First-principles data

## CaCu2SiS4 in I-42m
GGA-PBEsol results
cell volume: 306.2 Å³
number of formula units Z: 2

## SiSe (silicon monoselenide) in P1
r²SCAN+rVV10 results
cell volume V (Z = 5): 238.4 Å³

## cubic SrZrO3 in Pm-3m
GGA-PBE results
conventional cell volume: 73.29 Å³
number of formula units Z: 1

## AlAsO4 (aluminum orthoarsenate) in C222_1
SevenNet-l3i5+D3(BJ) (machine-learned potential) results
unit cell volume (Z = 4): 352.0 Å³
volume per atom: 14.67 Å³

## Al2CO (aluminium monoxycarbide) in P-6m2
SevenNet-0 (machine-learned potential) results
unit cell volume (4 atoms): 42.73 Å³

## La2SeF4 in R-3m
r²SCAN results
unit cell volume (hexagonal axes, 21 atoms): 353.6 Å³

## KLaRu2O6 in Amm2
MACE-MPA-0 (machine-learned potential) results
cell volume: 253.2 Å³
number of formula units Z: 2

## TiO2 in P42/nmc
GGA-PBE results
unit cell volume (6 atoms): 61.24 Å³

## Ca6Ni2As in P-3m1
r²SCAN results
cell volume V (Z = 1): 296.7 Å³
volume per atom: 32.97 Å³

## PbSnS2 in R-3m
MS2 results
unit cell volume (hexagonal axes): 301.9 Å³
number of atoms in the cell: 12

## Nb2WVC4 in P3m1
r²SCAN results
volume of the conventional unit cell: 85.71 Å³
number of formula units Z: 1

## CoZr3S6 in Cm
r²SCAN results
unit cell volume: 412.8 Å³
number of atoms in the cell: 20
volume per atom: 20.64 Å³

## LuGa2AlO6 in Cm
GGA-PBEsol results
unit cell volume (20 atoms): 227.4 Å³
volume per atom: 11.37 Å³

## rock-salt stannous telluride
GGA-PBE results
volume of the conventional unit cell (Z = 4): 265.3 Å³

## MgPbHfTiO6 in R3m
GGA-PBE results
unit cell volume (hexagonal axes): 400.4 Å³
number of atoms in the cell: 30

## ordered CdS0.5Te0.5 in P3m1
GGA-PBEsol results
cell volume V: 117.2 Å³
number of atoms in the cell: 4